First-principles data

| Formula | Symmetry | Method | Remark | Result |
|---|---|---|---|---|
| MnO₈Sn₂Te | #65 | r2SCAN+U | - | electronic DOS g(E_F) 0.10 per eV per atom; band-structure Sommerfeld coefficient γ_band 2.8 mJ/(mol K²); density 6.36 g/cc; DFT+SOC formation energy -1.701 eV atom⁻¹ |
| amorphous Ni63Al29Ta8 | - | r2SCAN | a learned potential made the glass; some cells are partly ordered | electronic DOS g(E_F) 0.58 per eV per atom; bare Sommerfeld coefficient 1.7 ×10⁻⁴ k_B/K per atom |
| Ca₆₀Al₄₀ metallic glass | - | r2SCAN | a learned potential made the glass | electronic DOS g(E_F) 0.63 per eV per atom; bare Sommerfeld coefficient 1.8 ×10⁻⁴ k_B/K per atom |
| Mo₅₇W₄₃ metallic glass | - | r2SCAN | a learned potential made the glass; some cells are partly ordered | electronic DOS g(E_F) 0.77 per eV per atom; bare Sommerfeld coefficient 2.2 ×10⁻⁴ k_B/K per atom |